monoclinic WCl4 (space group C2/m) by rVV10 → ΔHf -1.05 eV atom⁻¹; vs observed: formation enthalpy -448 kJ/mol (298 K)
MnRh (space group Pm-3m) by r²SCAN → ΔHf -0.43 eV atom⁻¹
rhombohedral InAl3AsSb3 (space group R3m) by PBEsol → ΔHf -0.15 eV atom⁻¹
monoclinic Ag2ZnZr2F14 (space group C2/m) by r²SCAN → ΔHf -2.94 eV atom⁻¹
marcasite-type RuP2 by r2SCAN-L → ΔHf -0.61 eV atom⁻¹
tetragonal Cs4SiS4 (space group P42/nmc) by r2SCAN+rVV10 → ΔHf -1.40 eV atom⁻¹
rhombohedral TlSrSeI (space group R3m) by r2SCAN+rVV10 → ΔHf -1.49 eV atom⁻¹
orthorhombic TiSi2O6 (space group Pbca) by r²SCAN → ΔHf -3.10 eV atom⁻¹
rhombohedral CaSrNF (space group R3m) by PBEsol → ΔHf -1.94 eV atom⁻¹
monoclinic RbScSeS (space group Pm), 1 + 1 superlattice by revTPSS (remark: doubtful: it includes the strain energy of another functional's geometry) → ΔHf -1.73 eV atom⁻¹
rhombohedral MoV2S6 (space group R-3) by r2SCAN+rVV10 → ΔHf -0.99 eV atom⁻¹
monoclinic Cu2HfSeS2 (space group C2/m) by r²SCAN → ΔHf -0.96 eV atom⁻¹
Sr(OH)2 (space group Pnma) by revTPSS → ΔHf -1.75 eV atom⁻¹; vs observed: formation enthalpy -959 kJ/mol (298 K)
monoclinic Y6SbTe5 (space group C2/m) by r2SCAN+rVV10 → ΔHf -1.54 eV atom⁻¹
CdWN2 (space group P63/mmc) by r2SCAN+SOC → ΔHf -0.16 eV atom⁻¹
orthorhombic Ga2Sc2BN5 (space group Imm2) by HSE06 → ΔHf -0.80 eV atom⁻¹
cubic Rb4LaNp3O12 (space group Im-3m) by r²SCAN → ΔHf -2.95 eV atom⁻¹
Sr2Ga2Ge3 (space group Cmcm) by r²SCAN → ΔHf -0.42 eV atom⁻¹
KRb2BiF6 (space group R3) by SCAN+rVV10 → ΔHf -2.82 eV atom⁻¹
NaMg(SO4)F·2H2O (space group P21/m) by HSE06 → ΔHf -1.77 eV atom⁻¹
Sr2UZnO6 (space group Fm-3m) by r²SCAN → ΔHf -2.97 eV atom⁻¹
hexagonal TiPtIn (space group P63/mmc) by LDA (remark: doubtful: it includes the strain energy of another functional's geometry) → ΔHf -0.60 eV atom⁻¹
ScTi4Te8 (space group R-3m) by r2SCAN+rVV10 → ΔHf -0.93 eV atom⁻¹
tetragonal NaLiPbGeS4 (space group I-4) by PBEsol → ΔHf -0.80 eV atom⁻¹